Computed values

crystal & symmetry & method & result & lab value \\
\hline
CsPbO(CO₃) & P1, #1 & r²SCAN+rVV10 & calculated minimum direct band gap 1.69 eV & - \\
TlNbF6 & R-3m & DFT (r2SCAN) & calculated minimum direct band gap 4.51 eV & - \\
RbK2As & Fm-3m & r²SCAN+rVV10 & calculated minimum direct band gap 1.36 eV & - \\
beryllium silicon nitride & Pmc2₁, #26 & hybrid DFT (HSE06) & calculated minimum direct band gap 5.77 eV & - \\
delafossite AgTaN₂ & R3̄m, #166 & hybrid DFT (HSE06) & calculated minimum direct band gap 2.09 eV & - \\
SrY₂TiO₆ & P2₁, #4 & hybrid DFT (HSE06) & calculated minimum direct band gap 5.02 eV & - \\
Cu₃NbTe₃S & R3m, #160 & hybrid DFT (HSE06) & calculated minimum direct band gap 2.15 eV & - \\
zinc hydroxide fluoride & R3m, #160 & hybrid DFT (HSE06) & calculated minimum direct band gap 5.17 eV & - \\
CsNaSiO3 & Fmmm & DFT (r2SCAN) & calculated minimum direct band gap 4.27 eV & - \\
CdPdF₄ & P2₁/c, #14 & DFT (r2SCAN) & calculated minimum direct band gap 2.24 eV & - \\
Cs₂NiSb₂ & I4/mmm, #139 & hybrid DFT (HSE06) & calculated minimum direct band gap 0.51 eV & - \\
EuCuSeF & P4/nmm, #129 & r²SCAN+rVV10 & calculated minimum direct band gap 0.33 eV & - \\
Lu₅Al₃O₁₂ & Ia3̄d, #230 & hybrid DFT (HSE06) & calculated minimum direct band gap 5.71 eV; density ρ 7.94 g/cm3 & - \\
Cu₂Ga₄Te₇ & C2, #5 & hybrid DFT (HSE06) & calculated minimum direct band gap 1.45 eV & Cu2Ga4Te7 (sphalerite, F-43m): optical gap 1.04 eV (300 K, absorption) \\
Tl3SbS4 & I-43m & hybrid DFT (HSE06) & calculated minimum direct band gap 2.01 eV & - \\
BiHgO₂I & P2₁/m, #11 & hybrid DFT (HSE06) & calculated minimum direct band gap 2.74 eV & - \\
Cs2TeI6 & Fm-3m & hybrid DFT (HSE06) & calculated minimum direct band gap 2.13 eV & - \\
KLiB₂O₃F₂ & R32, #155 & hybrid DFT (HSE06) & calculated minimum direct band gap 7.52 eV; density ρ 2.50 g/cm3; decomposition energy ΔEd (compound minus competing phases) 64 meV/atom & - \\
UTaN₃ & Cmcm, #63 & DFT (r2SCAN) & calculated minimum direct band gap 0.26 eV & - \\
titanite-type CaAlTaO₅ & - & hybrid DFT (HSE06) & calculated minimum direct band gap 5.69 eV; density ρ 5.38 g/cm3; decomposition energy ΔEd (compound minus competing phases) -7 meV/atom & - \\
C₄H₅O₂N₃ & P1, #1 & HSE06+D3 & calculated minimum direct band gap 4.08 eV; density ρ 1.64 g/cm3; decomposition energy ΔEd (compound minus competing phases) 114 meV/atom & - \\
Li₂BeB₂O₅ & C222₁, #20 & hybrid DFT (HSE06) & calculated minimum direct band gap 9.16 eV & - \\
RuP₂O₇ & P2₁, #4 & r²SCAN+rVV10 & calculated minimum direct band gap 0.59 eV & - \\
Rb₂La₄O₇ & R3m, #160 & hybrid DFT (HSE06) & calculated minimum direct band gap 4.29 eV & - \\